Computed values

La10Ge4N3 (space group No. 139) | r2SCAN meta-GGA | C11 137 GPa | C12 31.5 GPa | C13 39.0 GPa | C33 130 GPa | C44 26.1 GPa | C66 34.1 GPa
ZnPdNd (space group No. 189) | r2SCAN meta-GGA | C11 118 GPa | C12 64.9 GPa | C13 75.4 GPa | C33 119 GPa | C44 34.8 GPa
Sr2GeO4 (space group P21/c) | r2SCAN meta-GGA | C11 143 GPa | C12 47.2 GPa | C13 58.6 GPa | C22 186 GPa | C23 53.4 GPa | C33 145 GPa
SnHg2Se4 (space group No. 82) | r2SCAN+rVV10 and r2SCAN | C16 1.9 GPa